When TiIrCoIn (F-43m) is calculated with PBEsol+DMFT, the electronic heat capacity coefficient γ is 28.892 mJ/(mol K²).
We ran r2SCAN on Sc6CoPt5 (Cmmm) and found that its energy above hull is 3 meV/atom, its cohesive energy is 5.94 eV/atom, its states at Fermi level is 0.43 per eV per atom, its unenhanced Sommerfeld coefficient is 12.2 mJ/(mol K²), its density is 10.35 g/cm³ and its formation energy with spin-orbit coupling is -1.144 eV/atom.
When Zn4Ga3Al (C2/m) is calculated with r2SCAN, the energy above hull is 90 meV/atom, the cohesive energy is 2.16 eV/atom, the states at Fermi level is 0.28 per eV per atom, the unenhanced Sommerfeld coefficient is 5.20 mJ/(mol K²) and the density is 6.07 g/cm³.
We ran PBEsol+DMFT on Gd2CuO4 (I4/mmm) (at 2 GPa) and found that its electronic heat capacity coefficient γ is 3.339 mJ/(mol K²).
When Ti4VNi3 (P4/mmm) is calculated with r2SCAN, the energy above hull is 49 meV/atom, the cohesive energy is 4.93 eV/atom, the states at Fermi level is 1.12 per eV per atom, the unenhanced Sommerfeld coefficient is 21.12 mJ/(mol K²) and the density is 6.24 g/cm³.
We ran r2SCAN on LaScSn (I4/mmm) and found that its energy above hull is 0.0 meV/atom, its cohesive energy is 4.52 eV/atom, its states at Fermi level is 0.55 per eV per atom, its unenhanced Sommerfeld coefficient is 3.90 mJ/(mol K²), its density is 5.64 g/cm³ and its formation energy with spin-orbit coupling is -0.781 eV/atom.
We ran r²SCAN, harmonic on Ba2SnS4 (P2_1/c) and found that its ratio of the lowest phonon gap's upper edge to its lower (1 if there is no gap) by r2SCAN is 1.06, its zero-point energy by r2SCAN is 29.8 meV per atom and its vibrational entropy at 298 K by r2SCAN is 265.3 J/(mol K).
When Mn3Rh (P-4m2) is calculated with PBEsol+DMFT, the electronic heat capacity coefficient γ is 53.88 mJ/(mol K²).
We ran PBEsol+DMFT on χ-WCo3 (-1% (0001) biaxial strain) and found that its electronic heat capacity coefficient γ is 18.336 mJ/(mol K²).
When AuCd-type NbPt is calculated with r2SCAN, the isochoric heat capacity (50 K) is 15.6 J/(mol K), the isochoric heat capacity (100 K) is 34.6 J/(mol K), the isochoric heat capacity (200 K) is 45.2 J/(mol K), the isochoric heat capacity (298 K) is 47.6 J/(mol K), the isochoric heat capacity (600 K) is 49.4 J/(mol K) and the isochoric heat capacity (1000 K) is 49.6 J/(mol K).
We ran r2SCAN on BaSrNb2O6 (P4/mmm) and found that its energy above hull is 1 meV/atom, its cohesive energy is 6.48 eV/atom, its states at Fermi level is 0.25 per eV per atom, its unenhanced Sommerfeld coefficient is 5.8 mJ/(mol K²) and its density is 6.25 g/cm³.
When the (100) NiHfAs2 surface (P4/nmm) (film 3.8 angstroms in thickness) is calculated with PBEsol+DMFT, the electronic heat capacity coefficient γ is 12.092 mJ/(mol K²).